formula	space group	theory	result
monoclinic InSn3Sr3	C2/m	r2SCAN	mean Bader atomic volume of strontium 22.5 Å3; mean Bader atomic volume of indium 31.6 Å3; mean Bader atomic volume of tin 44.1 Å3
tetragonal Al5NiPdZr	I4mm	r2SCAN	mean Bader atomic volume of zirconium 16.5 Å3; mean Bader atomic volume of nickel 18.6 Å3; mean Bader atomic volume of palladium 24.6 Å3; mean Bader atomic volume of aluminum 12.3 Å3
Cu2Au5Zn5	C2/m	r2SCAN	mean Bader atomic volume of copper 11.9 Å3; mean Bader atomic volume of gold 19.4 Å3; mean Bader atomic volume of zinc 11.8 Å3
orthorhombic Ag3F8Pt	C222	r2SCAN	mean Bader atomic volume of silver 20.0 Å3; mean Bader atomic volume of platinum 12.3 Å3; mean Bader atomic volume of fluorine 15.0 Å3